First-principles data

When TiCuAu intermetallic (P6/mmm) (SL with (m, n) = (1, 1)) is calculated with PET-OMat-S (machine-learned potential), the atomic volume is 15.5 A^3/atom. We ran DFT (PBEsol) on tantalum tungsten nickel silicide (Ta3WNiSi) (Cmm2) and found that its magnetic moment is 0.00 μB/atom. When LiMnAs (P4/nmm) is calculated with DFT (r2SCAN), the elastic stiffness C11 is 105 GPa, the elastic stiffness C12 is 18.5 GPa, the elastic stiffness C13 is 23.7 GPa, the elastic stiffness C33 is 90.3 GPa, the elastic stiffness C44 is 34.4 GPa and the elastic stiffness C66 is 34.2 GPa. We ran DFT (r2SCAN) on hafnium cobalt silicide (HfCoSi) (Pnma) (+2% equibiaxial strain in (010), other strain components zero) and found that its electronic DOS in a window of about ±0.4 eV centered on the Fermi energy is 0.649 states/eV per atom, its strain energy E_s is 14.79 meV/atom and its avg. in-plane stress (+ = tension) is 8.132 GPa.